Compound & Space group & Theory & Result \\
\hline
Al3PBiSb & P3m1 & hybrid DFT (HSE06) & volume of the conventional unit cell 323.6 Å³; number of atoms in the cell 12 \\
SnSSe & P2/m, no. 10 & HSE06+D3 & unit-cell volume (12 atoms) 302.9 Å³ \\
Sc2BiSbSe6 & Cm, no. 8 & SevenNet-0+D3(BJ) (machine-learned potential) & cell volume V 506.3 Å³; number of formula units Z 2; volume per atom 25.31 Å³ \\
CdHgTiSe4 & I-4, no. 82 & DFT-LDA & volume of the unit cell 353.6 Å³; number of formula units Z 2 \\